At the r²SCAN level, a neutral Ga vacancy in Al14Ga8Li7Mg2MnN31Sr8 in P1 shows a vacancy-induced change in total magnetic moment of -1 μB.
At the r²SCAN level, a neutral O vacancy in calcium monoaluminate in P21 shows a vacancy-induced change in total magnetic moment of 0.00 μB.
According to r²SCAN, a neutral S vacancy in AgIr2S4 in Fd-3m has a vacancy-induced change in total magnetic moment of 0.00 μB.
At the r²SCAN level, a neutral O vacancy in GdPd2O4 in I41/a shows a vacancy-induced change in total magnetic moment of 0.40 μB.
According to r²SCAN, a neutral O vacancy in GaO6Pd2 in P42/mnm has a vacancy-induced change in total magnetic moment of 0.14 μB.
According to r²SCAN, a neutral N vacancy in Hf7N9Nb2 in I4mm has a vacancy-induced change in total magnetic moment of 0.00 μB.